DFT results

When HfTiRh (P4/mmm) is calculated with r2SCAN, the distance to the convex hull is 31 meV/atom, the cohesion energy is 6.12 eV atom⁻¹, the total DOS at the Fermi energy is 0.59 per eV per atom, the band-structure Sommerfeld coefficient γ_band is 4.17 mJ/(mol K²), the ρ_calc is 10.77 g/cc and the formation energy E_f calculated with spin–orbit coupling (SOC) is -0.628 eV atom⁻¹.
When a-Co75B14Fe11 is calculated with r2SCAN (remark: a learned potential made the glass), the vibrational entropy S_vib at room temperature is 3.22 k_B per atom and the zero-point vibrational energy (ZPVE) is 44.5 meV/atom.
We ran r2SCAN on CsZr2(AsO4)3 (R-3c) and found that its phonon entropy Sph(50 K) is 47 J/(mol K), its phonon entropy Sph(100 K) is 128 J/(mol K), its phonon entropy Sph(200 K) is 279 J/(mol K), its phonon entropy Sph(298 K) is 400 J/(mol K), its phonon entropy Sph(600 K) is 661 J/(mol K) and its phonon entropy Sph(1000 K) is 877 J/(mol K).
We ran PET-OMAD-S (machine-learned potential) on cinnabar-type HgSe (P3221) and found that its lowest Γ-point phonon frequency excluding acoustic modes (imaginary reported as negative) is 26.88 1/cm, its linear CTE α_avg (300 K) is 30.94 ×10⁻⁶ K⁻¹, its linear thermal expansion coefficient perpendicular to the c axis at room temperature is 55.79 ×10⁻⁶ K⁻¹, its linear thermal expansion coefficient parallel to the c axis at room temperature is -18.76 ×10⁻⁶ K⁻¹, its Grüneisen parameter at room temperature is 1.660 and its Cp at room temperature is 50.80 J/(mol K). Experimentally, HgSe (F-43m) has a Grüneisen parameter of 0.17 (high-temperature value, thermal expansion) and a heat capacity of 49.8 J/(mol K) (300 K). Experimentally, HgSe (sphalerite, F-43m) has a linear thermal expansion coefficient of 5.46 10⁻⁶/K (300 K).
We ran r2SCAN on VRhIr (Cmcm) and found that its distance to the convex hull is 79 meV/atom, its cohesion energy is 6.18 eV atom⁻¹, its total DOS at the Fermi energy is 0.97 per eV per atom, its band-structure Sommerfeld coefficient γ_band is 6.84 mJ/(mol K²), its ρ_calc is 14.07 g/cc and its formation energy E_f calculated with spin–orbit coupling (SOC) is -0.439 eV atom⁻¹.
When Ni3In2Se2 (R-3m) is calculated with PBEsol+DMFT, the Sommerfeld constant is 10.549 mJ/(mol K²).
When Ni7Pt2 (P-62m) is calculated with PBEsol+DMFT, the Sommerfeld constant is 122.94 mJ/(mol K²).
We ran r2SCAN on Sr2Si3 (Cmcm) and found that its distance to the convex hull is 22 meV/atom, its cohesion energy is 3.97 eV atom⁻¹, its total DOS at the Fermi energy is 0.42 per eV per atom, its band-structure Sommerfeld coefficient γ_band is 5.00 mJ/(mol K²) and its ρ_calc is 3.50 g/cc. As measured, Sr2Si3 (phase not stated) has a density of 3.197 g/cm³ (X-ray).
When Pb3Nb2TiO9 (P-3m1) is calculated with PBEsol+DMFT, the Sommerfeld constant is 16.12 mJ/(mol K²).
We ran r2SCAN on Sr4La2MgRu2O12 (P4/nmm) and found that its distance to the convex hull is 35 meV/atom, its cohesion energy is 5.73 eV atom⁻¹, its total DOS at the Fermi energy is 0.14 per eV per atom, its band-structure Sommerfeld coefficient γ_band is 6.9 mJ/(mol K²) and its ρ_calc is 6.07 g/cc.
When Zr4TaIn3 (I4/mmm) is calculated with r2SCAN, the distance to the convex hull is 59 meV/atom, the cohesion energy is 5.03 eV atom⁻¹, the total DOS at the Fermi energy is 0.33 per eV per atom, the band-structure Sommerfeld coefficient γ_band is 6.32 mJ/(mol K²), the ρ_calc is 8.58 g/cc and the formation energy E_f calculated with spin–orbit coupling (SOC) is -0.295 eV atom⁻¹.
We ran r2SCAN on Cu5Si (P4/mmm) and found that its distance to the convex hull is 128 meV/atom, its cohesion energy is 3.96 eV atom⁻¹, its total DOS at the Fermi energy is 0.27 per eV per atom, its band-structure Sommerfeld coefficient γ_band is 3.78 mJ/(mol K²) and its ρ_calc is 8.18 g/cc. Measurements on Cu5Si (γ, β-Mn type, P4132) find a density of 7.94 g/cm³.